Simulation summary

AuInGeTe4 (space group I-4), temperature: 900, bands: hse06, carriers: electrons, doping: 19 | perturbation theory (r2SCAN) | electronic permittivity, as AMSET was given it: 13.4
Ba3AsP2 (space group P-62m) | perturbation theory (r2SCAN) | electronic permittivity, as AMSET was given it: 7.1
BaSn3S4 (space group Pm) | perturbation theory (r2SCAN) | electronic permittivity, as AMSET was given it: 9.7
Sr2La2O5 (space group Cmce) | perturbation theory (r2SCAN) | electronic permittivity, as AMSET was given it: 4.2
chalcopyrite copper gallium ditelluride (space group I-42d) | perturbation theory (r2SCAN) | electronic permittivity, as AMSET was given it: 11.5
Sr2Sn (space group Pnma), temperature: 600, bands: hse06, carriers: electrons, doping: 19 | perturbation theory (r2SCAN) | electronic permittivity, as AMSET was given it: 13.4
SrZrN2 (space group R-3m) | perturbation theory (r2SCAN) | electronic permittivity, as AMSET was given it: 9.1